DFT results

GFN1-xTB (tight binding) run on W2S3Se (R3m, No. 160) finished: conventional cell volume (hexagonal axes) = 310.9 Å³, number of formula units Z = 3, volume per atom = 17.27 Å³